First-principles data

Formula; Space group; System; Functional; Remark; Result; measured
lithium chromium tin oxide LiCrSnO4; No. 74; -; HSE06; -; "maximum local magnetic moment 2.48 μ_B; magnetization 0.00 T; energy of the lowest non-ferromagnetic order relative to the ferromagnetic state -10 meV per magnetic atom"; -
thoreaulite (SnTa2O6); -; tantalum on the tin site, growth conditions most conducive to defect formation; r2SCAN with HSE06 band edges; further charges may be stable; "E_form at the VBM (q = +3) -1.39 eV; E_form at the VBM (q = +2) -0.11 eV; E_form at the VBM (q = +1) 2.12 eV"; -
Ge3Te2Se; No. 156; -; r2SCAN+rVV10 and r2SCAN; -; "phonon frequency ω of the mode with the highest Raman intensity 95 cm⁻¹; area % of the strongest Raman peak 81; Raman scattering efficiency of the most intense mode 2.4e+06 ×10⁻⁹ per cm per sr; Raman efficiency summed over all modes 2.9e+06 ×10⁻⁹ per cm per sr; Tr(ε_∞)/3 33.54"; -
LaBiCu2O2Te2; No. 99; -; HSE06; -; calculated minimum direct energy gap 0.757 eV; -
lanthanum zinc aluminum oxide LaZnAl11O19; No. 186; -; r2SCAN; -; "occupation n_5d per La atom 1.1; mean energy of the filled lanthanum 5d states measured from the valence band edge -2.40 eV; occupation n_4f per La atom 0.2; mean energy of the filled lanthanum 4f states measured from the valence band edge -1.46 eV; occupation n_3d per Zn atom 9.9; mean energy of the filled zinc 3d states measured from the valence band edge -3.71 eV"; -
RaSr2MgSi2O8; No. 164; -; HSE06; -; calculated energy gap 6.41 eV; -
barium phosphide BaP10; No. 36; -; r2SCAN; signs depend on the cell's orientation; "d15 -7.9 pC/N; d24 -12.0 pC/N; d31 0.6 pC/N; d32 -5.3 pC/N; d33 -1.7 pC/N"; -
Y-Fe-Sn compound Y3Fe2Sn4; No. 2; -; r2SCAN; -; "mean Bader atomic volume of yttrium 17.4 Å3; mean Bader atomic volume of iron 16.2 Å3; mean Bader atomic volume of tin 31.9 Å3"; -
V-Rh-Pt compound V2Rh3Pt4; No. 12; -; r2SCAN + spin-orbit coupling; -; V orbital moment for magnetization along the b axis 0.016 μ_B; -
Ni-Ag-Zn-Bi compound NiAgZnBi2; No. 129; -; r2SCAN+rVV10; -; magnetic moment per atom 0.00 μB per atom; -
Y-Sc-Hf-Rh compound YSc2HfRh4; No. 166; -; r2SCAN; -; "V_zz at the Hf nucleus -2.75 ×10²¹ V/m²; hafnium electric field gradient (EFG) asymmetry parameter 0.00; absolute value of the nuclear quadrupole coupling constant of hafnium 224 MHz; highest Hf NQR frequency 48.1 MHz"; -
lithium barium calcium phosphide Li2BaCaP2; No. 164; -; r2SCAN; -; "vib. free energy (50 K) 40 meV per atom; vib. free energy (100 K) 37 meV per atom; vib. free energy (200 K) 21 meV per atom; vib. free energy (298 K) -4 meV per atom; vib. free energy (600 K) -124 meV per atom; vib. free energy (1000 K) -342 meV per atom"; -
gallium orthovanadate; No. 2; (01-1) surface; r2SCAN+U; -; "H2O adsorption energy at a metal or metalloid cation site -1.42 eV; NH3 adsorption energy at a metal or metalloid cation site -1.70 eV; E_ads(H2O) − E_ads(NH3) on a metal or metalloid ion 0.27 eV"; -
LiCaYBr6; P-31c; Zr on Y's site; r2SCAN+rVV10 with HSE06 band edges; -; "E_ZPL (hole capture, initial charge 0) 3.03 eV; Franck–Condon relaxation energy on hole trapping by the 0 charge state 0.66 eV; average phonon energy for hole capture in charge state 0 26 meV; Huang–Rhys factor S (lower bound, hole capture, q = 0) 25.6; classical barrier for nonradiative hole capture in charge state 0 2.14 eV; luminescence band maximum for radiative capture of a hole by the defect with charge 0 2.38 eV"; -
lanthanum tantalum germanide LaTa2Ge2; No. 139; +1.5% isotropic strain within the (100) plane; TASK; -; electronic density of states near the Fermi level (within about 0.2 eV) 0.264 states/eV per atom; -
magnesium aluminum indium oxide Mg2Al3InO8; No. 8; -; PBEsol; doubtful; hole effective mass m_h* harmonically averaged over directions 1.808 mₑ; -
cesium manganese sulfide Cs2MnS2; No. 72; -; r2SCAN+rVV10; -; "mean Bader atomic volume of cesium 38.0 Å3; mean Bader atomic volume of manganese 12.9 Å3; mean Bader atomic volume of sulfur 35.1 Å3"; -
Ba-Mg-Ir-Ga compound BaMgIrGa2; No. 123; -; r2SCAN; -; compression modulus 74 GPa; -
strontium lead mercury fluoride SrPb2HgF8; No. 47; -; r2SCAN; -; electron band mass 0.94 mₑ; -
rhombohedral samarium oxide fluoride; -; -; r2SCAN; -; "band center of the strongest IR absorption 402 cm⁻¹; IR intensity of the most intense mode 581 km/mol; total infrared intensity 1620 km/mol; highest infrared-active longitudinal optical mode frequency 566 cm⁻¹"; -
La-Ti-Pt-Ga compound La2TiPt3Ga4; No. 115; -; r2SCAN; -; "imaginary part of the interband dielectric function at 0.5 eV 48; imaginary part of the interband dielectric function at 0.75 eV 37; imaginary part of the interband dielectric function at 1 eV 37; imaginary part of the interband dielectric function at 1.25 eV 36; imaginary part of the interband dielectric function at 1.5 eV 26; imaginary part of the interband dielectric function at 2 eV 16"; -
rock-salt indium(II) telluride; -; -; r2SCAN+rVV10; -; compression modulus 49 GPa; bulk modulus 69.7 GPa (6-coordinate)
Fe-Pd-Au compound Fe2Pd8Au; No. 71; -; r2SCAN; -; "orbital-resolved DOS at E_F for Fe 3d (eV⁻¹ per Fe atom) 0.54; orbital-resolved DOS at E_F for Pd 4d (eV⁻¹ per Pd atom) 0.32; orbital-resolved DOS at E_F for Au 5d (eV⁻¹ per Au atom) 0.17"; -
Zn3Se2Te; No. 119; uniaxial strain ∥ [100]: +3%, transverse dimensions constant; PBEsol; -; "hole effective mass m_h* harmonically averaged over directions 0.187 mₑ; median of the energy distribution of optical transitions 4.745 eV; strain energy per atom 6.246 meV per atom; uniaxial normal stress (compression negative) 2.861 GPa"; -